Cs2LiAgBr2Cl2 [Pmm2] | PBEsol (remark: doubtful: the cell and its end members may not have kept one structure) | energy of mixing from Cs2LiAgBr4 and Cs2LiAgCl4 in the P4mm structure 9.971 meV/atom